Simulation summary

- 6R-TaSe2 (space group R3m): HSE06+D3(BJ) unit-cell volume (hexagonal axes) 363.0 Å³, number of formula units Z 6
- hexagonal ScAl2 intermetallic (space group P6/mmm): MS0 unit-cell volume (Z = 1) 55.52 Å³, volume per atom 18.51 Å³
- orthorhombic Ni3Cu intermetallic (space group Pmmn): MACE-MPA-0 (machine-learned potential) unit-cell volume (8 atoms) 89.42 Å³, volume per atom 11.18 Å³
- EuCuSF (space group P4/nmm): PBEsol unit-cell volume (Z = 2) 124.5 Å³
- trigonal WReS3Se (space group P3m1): rVV10 unit-cell volume 114.0 Å³, number of atoms in the cell 6, volume per atom 19.01 Å³
- Sn3S (space group Pmm2): r2SCAN+rVV10 unit-cell volume (Z = 1) 106.3 Å³
- CoC (space group Fm-3m): PET-OMat-S (machine-learned potential) unit-cell volume (8 atoms) 64.16 Å³, volume per atom 8.020 Å³
- tetragonal Co5Ge2Si3 (space group P4/mmm): SevenNet-0 (machine-learned potential) unit-cell volume 114.6 Å³, number of formula units Z 1, volume per atom 11.46 Å³
- LuAlC (space group P21/m): HSE06 unit-cell volume 92.90 Å³, number of formula units Z 2
- tetragonal BiZnO2I (space group P4mm): r2SCAN+rVV10 unit-cell volume 101.6 Å³, number of formula units Z 1
- rhombohedral Al2AsSb (space group R3m): revPBE+D3(BJ) unit-cell volume (hexagonal axes, 12 atoms) 303.0 Å³
- trigonal MgTiTeO6 (space group P312): HSEsol unit-cell volume (Z = 1) 98.30 Å³
- monoclinic mercury nitride (HgN3) (space group P2_1/c): HSE06+D3 unit-cell volume 276.1 Å³, number of formula units Z 4, volume per atom 17.26 Å³
- monoclinic YW5 intermetallic (space group P2/m): HSE06 unit-cell volume (Z = 1) 102.7 Å³
- tetragonal nickel silicide (Ni5Si2) (space group P4/mmm): r²SCAN unit-cell volume 77.77 Å³, number of formula units Z 1
- hexagonal SiSn (space group P6_3mc): r2SCANh unit-cell volume 432.1 Å³, number of formula units Z 8, volume per atom 27.00 Å³